According to PBEsol+U+V (U and V by linear response), Na4Mg2CrSiO8 (space group P1) (element: Cr) has a maximum local magnetic moment (PBEsol+U+V) of 1.54 Bohr magnetons.
According to r²SCAN, LiAg2PdCl6 (space group P1) has a magnetic moment per atom of 0.00 μ_B/atom.
At the r²SCAN level, a VB/CdZnTe2 (001) Schottky junction shows a specific interfacial energy of 2.36 J m-2.
At the r²SCAN level, Pd2NiGa (space group Fmmm) shows an atomic volume of 13.5 Å³ per atom.
At the r²SCAN level, Sc2PdGe (space group P21/m) shows a volume-normalised absorption cross-section of a small spherical particle in water over 400–700 nm of 19 μm²/μm³ and a volume-normalised absorption cross-section of a small spherical particle in water over 700–1350 nm of 4.7 μm²/μm³.
According to r²SCAN, ordered Sc0.75Al0.25N (space group R-3m) has a unit cell dimension a of 3.117 Å, a unit-cell edge length c of 30.41 Å, a mass density of 4.242 g/cm3 and a nearest-neighbor distance averaged over all atoms of 2.188 Å.
At the r²SCAN level, Zr4GeC2Sb (space group P-6m2) shows a reflectivity for light of wavelength 450 nm of 47 %, a reflectivity for light of wavelength 550 nm of 48 %, a reflectivity for light of wavelength 633 nm of 51 % and a reflectivity for light of wavelength 650 nm of 52 %.
According to r²SCAN, Pd2PtAg2Au2 (space group C2/m) has an Au 5d PDOS per atom integrated over occupied states of 9.8 and an EF-referenced center of mass of the occupied Au 5d partial DOS of -4.13 eV.
At the r2SCAN+rVV10 level, AgPtTe4 (space group P2/m) shows a free-carrier plasma energy without interband screening of 4.09 eV, a minimum Drude plasma frequency over polarization directions of 3.31 eV, a lowest plasmon energy of 17.56 eV, a plasmonic figure of merit −ε′/ε″ at 633 nm of 0.37, a solar-weighted absorptance of an optically thick sample of 33 % and a daylight transmission at 10 nm thickness of 19 %.
At the r²SCAN level, Y3CuSe2 (space group C2/m) shows a shear modulus μ of 36.0 GPa, a tensile modulus of 92.8 GPa, a Poisson's ratio ν of 0.29, a mass density of 5.66 g/cm3, a modulus of hydrostatic compression of 72.9 GPa and a universal anisotropy index (5G_V/GR + KV/KR − 6) of 1.1.
According to DD-RSH-CAM, cubic GaN has a calculated width of the largest electronic gap close to EF of 3.491 eV and a calculated HOMO-LUMO energy gap ΔEHL of 3.491 eV. Experimentally, it has a band gap of 3.3 eV (zincblende, low temperature).
According to rVV10, W4Cr9 (space group R-3m) has a mean density of states in a window of roughly ±0.4 eV centred on EF of 1.134 states/eV per atom.
At the r2SCAN+rVV10 level, melt-quenched amorphous 52.3Al2O3–31.2Ta2O5–16.5SiO2 (mol%) (remark: a learned potential made the glass) shows a ρ of 5.111 g/cm3, a tensile modulus of 115.484 GPa, an average cation coordination number of 4.871, an average bond length d_avg of 1.858 Å and a formation energy E_f of -3.095 eV/atom.
At the r²SCAN level, V3SnC (space group Cmcm) (remark: metallic, and in good metals electrons carry most of the heat) shows a bulk/shear modulus ratio of 1.62, a compressional wave velocity of 6.04 km s⁻¹, a shear sound velocity of 3.52 km s⁻¹, an average speed of sound of 3.90 km s⁻¹, a T_Debye of 485 K and a κ_min of 1.3 W/(m·K).
At the r²SCAN level, Ba2PdAu6Si (space group R-3m) shows an elastic constant C11 of 110 GPa, an elastic constant C12 of 61.8 GPa, an elastic constant C13 of 67.2 GPa, an elastic constant C33 of 99.0 GPa, an elastic constant C44 of 25.7 GPa and an elastic constant C14 of -13.8 GPa.
At the r2SCAN+rVV10 with HSE06 band edges level, Al_Zn in BaCaZnP2 (space group Cmc21) (in the growth that favours it most) shows a defect formation energy at the valence band maximum (q = +1) of -0.83 eV and a defect formation energy at the valence band maximum (q = 0) of 0.34 eV.
According to r2SCAN+rVV10, PdPt4Te8 (space group R-3m) has an imaginary part of the interband dielectric function at 0.5 eV of 39, an imaginary part of the interband dielectric function at 0.75 eV of 23, an imaginary part of the interband dielectric function at 1 eV of 28, an imaginary part of the interband dielectric function at 1.25 eV of 31, an imaginary part of the interband dielectric function at 1.5 eV of 30 and an imaginary part of the interband dielectric function at 2 eV of 19.
At the r²SCAN level, LiYb2Fe2N3 (space group C2/c) shows a magnetic moment per atom of 0.00 μ_B/atom.
At the r²SCAN level, N on O's site next to N on O's site in alpha-quartz SiO2 (space group P3221) (remark: the host may rearrange around N_O–N_O(+2)) shows an association energy for N_O^• + N_O^• ⇌ (N_O–N_O)^•• (positive if bound) of 1.43 eV.
At the LDA level, TiSe (space group P63/mmc) shows a mass density of 6.56 g/cm3, an E_compound − E_competing phases of 48 meV/atom and a DOS at the Fermi level of 0.63 per eV per atom.
According to HSE12s+SOC, CsRb2K2H5 (space group C2/m) has a calculated lowest direct bandgap of 3.788 eV.
According to HSE06 + spin-orbit coupling, negative charge carriers (e⁻) in Zr2NiP2 (space group P63/mmc) has a peak thermoelectric power factor per relaxation time at 600 K of 15 ×10¹⁰ W/(m K² s) and a peak thermoelectric power factor per relaxation time at 900 K of 26 ×10¹⁰ W/(m K² s).
At the r²SCAN level, MnAu8Ga2 (space group P-1) shows a ρλ product along the least favorable axis of 15.7 ×10⁻¹⁶ Ω m² and a transport spin polarisation of 4 %.
According to r2SCAN+SOC, ZrW2C2 (space group Immm) has a calculated E_gap of 0.00 eV.
At the r2SCAN + spin-orbit coupling level, holes in AlSe (space group P63/mmc) shows a Seebeck coefficient (1e+18 cm⁻³ doping, 600 K) of 593 μV/K, a Seebeck coefficient (1e+19 cm⁻³ doping, 600 K) of 395 μV/K and a Seebeck coefficient (1e+20 cm⁻³ doping, 600 K) of 201 μV/K.
According to r2SCAN+rVV10, MgHgSn2As4 (space group I-4) (at 600 K) has a cubic anharmonic force as a percentage of the harmonic force at classical thermal displacements of 27, a percentage of the inverse lifetime of heat-carrying phonons due to four-phonon collisions of 36 and a percentage contribution of tunneling to thermal conductivity of 11.
According to r²SCAN, AgCu2AsS4 (space group Pmn21) has an average electron effective mass of 0.12 m_e.
At the r2SCAN shifted to the HSE06 gap level, RbCO2F (space group P21/m) shows a lowest photon energy with direct absorption coefficient α_dir ≥ 1 μm⁻¹ of 8.16 eV, a calculated absorption threshold measured from the band-gap energy of 1.16 eV, a lowest photon energy with direct absorption coefficient α_dir ≥ 10 μm⁻¹ of 8.80 eV, a 589 nm absorption coefficient due to k-conserving transitions of 0.00 per μm and an ideal solar conversion efficiency of a 0.5 micron thick PV cell without phonon-assisted absorption of 0.0 %.
According to r²SCAN, LaRu2As2 (space group I4/mmm) has a dip position in the reflection spectrum of 620 nm and a dip reflectivity R_dip of 44 %.
At the r²SCAN level, Sr3PtIn (space group C2/m) shows an elastic constant C44 of 18.3 GPa, an elastic constant C55 of 12.8 GPa, an elastic constant C66 of 15.1 GPa, an elastic constant C15 of -3.1 GPa, an elastic constant C25 of 0.8 GPa and an elastic constant C35 of 2.6 GPa.
At the r2SCAN+rVV10 level, AgSbBr4 (space group C2/c) shows an average electron effective mass of 1.70 m_e.
According to r2SCAN+rVV10, C11H19ClNNbOSi (space group P-1) has an absolute value of the nuclear quadrupole coupling constant of oxygen of 3.75 MHz, a frequency of the uppermost O NQR line of 1.01 MHz, an electric field gradient Vzz at Cl of 10.2 ×10²¹ V/m², a (Vxx − Vyy)/Vzz at the Cl site of 0.58, an absolute value of the nuclear quadrupole coupling constant of chlorine of 20.2 MHz and a frequency of the uppermost Cl NQR line of 10.7 MHz.